AlTiRu (I4mm, no. 107)
functional: rev-vdW-DF2
unit-cell volume: 87.99 Å³
number of atoms in the cell: 6
volume per atom: 14.67 Å³

Mg2OS (Pmmn, no. 59)
functional: HSE
unit-cell volume: 110.5 Å³
number of formula units Z: 2

WZrTa2C3 (R3m, no. 160)
functional: r²SCAN
unit-cell volume (hexagonal axes): 263.0 Å³
number of formula units Z: 3

MoBi2O6 (I-42m, no. 121)
functional: r2SCAN+U
unit-cell volume (Z = 2): 281.5 Å³

molybdenum diarsenide (C2/m, no. 12)
functional: GGA-PBEsol
unit-cell volume (12 atoms): 198.7 Å³

orthorhombic CaCl2 (Pnnm)
functional: rVV10
unit-cell volume: 165.1 Å³
number of atoms in the cell: 6

Sc2MnFeSi2 (P-4m2)
functional: SevenNet-l3i5 (machine-learned potential)
unit-cell volume (6 atoms): 96.28 Å³
volume per atom: 16.05 Å³

fluorite-type cobalt disilicide (Fm-3m, no. 225)
functional: LDA
unit-cell volume: 146.7 Å³
number of formula units Z: 4
volume per atom: 12.23 Å³

3R-indium(II) selenide
functional: PBE+D3(BJ)
unit-cell volume (hexagonal axes, Z = 6): 351.5 Å³

Heusler Fe2MnGe
functional: GGA-PBEsol
unit-cell volume (16 atoms): 176.9 Å³

RbKCaSnO4 (P2/m)
functional: MACE-MPA-0+D3(BJ) (machine-learned potential)
unit-cell volume (8 atoms): 124.1 Å³

niobia (P2/m, no. 10)
functional: GGA-PBEsol
unit-cell volume: 96.12 Å³
number of formula units Z: 1

Zn2Cd4Se3STe2 (C2, no. 5)
functional: Stillinger-Weber (force field)
unit-cell volume: 656.5 Å³
number of formula units Z: 2

SnV (I4/mmm, no. 139)
functional: SevenNet-l3i5 (machine-learned potential)
unit-cell volume (Z = 4): 154.2 Å³

TaRbSe3 (P63mc, no. 186)
functional: r2SCAN+rVV10
unit-cell volume (10 atoms): 285.2 Å³

HfLiKN2 (P-4m2, no. 115)
functional: PET-OMat-S (machine-learned potential)
unit-cell volume (Z = 1): 87.64 Å³

YLaSr2S4 (P2/m, no. 10)
functional: r2SCAN+rVV10
unit-cell volume: 198.3 Å³
number of atoms in the cell: 8

PtK2C2 (P-3m1, no. 164)
functional: HSE
unit-cell volume (Z = 1): 120.8 Å³
volume per atom: 24.16 Å³

NiCuF4 (Cmmm, no. 65)
functional: GGA-PBE
remark: doubtful
unit-cell volume (Z = 2): 140.8 Å³
volume per atom: 11.73 Å³

Mo3Nb (P4/mmm, no. 123)
functional: optB88-vdW
unit-cell volume: 65.85 Å³
number of atoms in the cell: 4

KLa2FeO4 (P-3m1)
functional: r2SCAN+U
unit-cell volume (8 atoms): 148.2 Å³

W2Sn2Te5S3 (P1)
functional: r2SCAN+rVV10
unit-cell volume: 319.3 Å³
number of formula units Z: 1

AlGaNbTi (Pmmm, no. 47)
functional: GGA-PBEsol
unit-cell volume (Z = 1): 62.78 Å³
volume per atom: 15.70 Å³

YSc2Cu4Ge4 (Immm)
functional: r²SCAN
unit-cell volume (22 atoms): 358.4 Å³
volume per atom: 16.29 Å³